First-principles data

Crystal & Space group & Theory & Remark & Magnetic moment [μB per formula unit] \\
\hline
orthorhombic W2C & - & DFT (PBEsol) & - & 0.00 \\
In31RhTe16S32 & Cm, No. 8 & r2SCANh & - & 0.00 \\
MnAlSi & P4/mmm & DFT (PBE) & - & 0.00 \\
Ta3SiC2S4 & P-3m1, No. 164 & r2SCAN+rVV10 & - & 0.00 \\
zircon-type YbVO4 & - & B3LYP & - & 1.00 \\
Sc2FeAl4Si2 & I4/mmm & r2SCAN meta-GGA & - & 0.00 \\
TlPbXeF3 & P4/nmm & r2SCAN+rVV10 & - & 0.00 \\
ScMo3 & Pm-3n, No. 223 & r2SCAN meta-GGA & - & 0.00 \\
CoCuCrS4 & P222 & r2SCAN+rVV10 & doubtful; another spin order may be lower & 2.00 \\
InSeBr & C2/m, No. 12 & r2SCAN+rVV10 & - & 0.00 \\
K2NiF4-type Ba2ZrO4 & - & r2SCAN0 & - & 0.00 \\
TiRhCoNi & Pmmm, No. 47 & r2SCAN+rVV10 & - & 1.64 \\
Ba2CoWO6 & Fm-3m, No. 225 & TPSS & other calculations of this phase find no net moment & 3.0 \\
Fe7Co & Im-3m, No. 229 & LAK & - & 21.21 \\
CdMn2O3 & Immm, No. 71 & r2SCAN+U & - & 0.00 \\
MoAlSi & P3212, No. 153 & r2SCAN meta-GGA & - & 0.00 \\
Sr3Fe2PbO9 & P-3m1, No. 164 & r2SCAN meta-GGA & another spin order may be lower & 8.00 \\
MoCoAs & Pnma & r2SCAN meta-GGA & - & 0.07 \\
PdPtGe2 & P21/m & r2SCAN meta-GGA & - & 0.00 \\
La3Cu4Ge4 & Immm, No. 71 & r2SCAN+rVV10 & - & 0.00 \\
CoPt2Ni4 & R3m & r2SCAN meta-GGA & another spin order may be lower & 5.75 \\
KCrSe2 & R-3m, No. 166 & DFT (PBEsol) & - & 3.0 \\
Na2LuIn3Te6 & P-3m1 & r2SCAN+rVV10 & - & 0.00 \\
LiSi11B6 & Pmna, No. 53 & r2SCAN meta-GGA & - & 0.00 \\
SrIrO3 & Cmcm & DFT-LDA & - & 0.00 \\
RuCoNi2 & P-6m2 & BEEF-vdW & another spin order may be lower & 2.66 \\
MnCoBi3 & Cmmm, No. 65 & r2SCAN meta-GGA & another spin order may be lower & 4.40 \\
La3GdO & Pm-3m, No. 221 & r2SCAN+rVV10 & - & 0.00 \\
Hf2Tl2C & P63/mmc, No. 194 & r2SCAN meta-GGA & - & 0.00 \\
Li2TeCl6 & P42/mnm & r2SCAN+rVV10 & - & 0.00 \\
SrNb3Cl3F6 & C2/m, No. 12 & r2SCAN meta-GGA & - & 0.00 \\
Mn2Cu3Ni3 & P4mm, No. 99 & DFT-LDA & another spin order may be lower & 8.91 \\